CaSeF6 (R-3) | r²SCAN shifted to the HSE06 gap | refractive index perpendicular to the c axis at 589 nm 1.64 | refractive index along the c axis at 589 nm 1.65
Ti2Sn (P6_3/mmc), +3% [11-20] uniaxial strain, lateral dimensions fixed | HISS | strain-induced change in total energy 12.17 meV/atom | σ (uniaxial, tension positive) 7.020 GPa
Cs2NaVCl6 (Fm-3m) | r²SCAN+U+rVV10 | average phonon frequency of the Cs atoms 58 cm⁻¹ | average phonon frequency of the Na atoms 164 cm⁻¹ | average phonon frequency of the V atoms 233 cm⁻¹ | average phonon frequency of the Cl atoms 156 cm⁻¹
Ti5CoPd4 (Pmm2) | r2SCAN | shear elastic modulus 52.1 GPa | modulus of elasticity 141 GPa | Poisson's ratio 0.35 | density 7.96 g cm⁻³ | modulus of hydrostatic compression 156 GPa | universal anisotropy 1.0
Ca6SbO8 (Fm-3m) | r2SCAN | minimum antimony–oxygen bond distance d_min 2.14 angstrom | minimum calcium–oxygen bond distance d_min 2.39 angstrom
B2 HfCo (Pm-3m) | r2SCAN | Co spin moment 1.43 μ_B
Fr2PuO5 (P4/mmm) | HSE06 | computed minimum vertical gap between the valence and conduction bands 2.24 eV | computed Eg^SOC 1.52 eV | computed SOC-corrected minimum direct gap 1.70 eV
Ba2SeH2 (I4/mmm) | r2SCAN (remark: doubtful) | reciprocal of the direction-averaged inverse hole effective mass 2.374 m_0
antiperovskite K3OI (100)/cubic GaAs (110) | r²SCAN+rVV10 | ideal work of separation (W_sep) 0.749 J m⁻² | shortest interfacial contact distance 1.77 angstrom | interface dipole potential step ΔV -2.11 eV
hydrohalite (NaCl·2H2O), conduction electrons | HSE06 with spin–orbit coupling | thermoelectric power (TEP) at 900 K with doping of 1e+18 per cubic centimetre -542 μV K⁻¹ | thermoelectric power (TEP) at 900 K with doping of 1e+19 per cubic centimetre -345 μV K⁻¹ | thermoelectric power (TEP) at 900 K with doping of 1e+20 per cubic centimetre -162 μV K⁻¹
breyite (calcium metasilicate), Si_{i}, defect formation energy minimized over growth conditions | r²SCAN with HSE06 band edges | E_form (EF at midgap) 2.48 eV
TlAc2PuO8 (P2/m) | r2SCAN | magnitude of the Pu spin magnetic moment with spin-orbit coupling 1.05 μ_B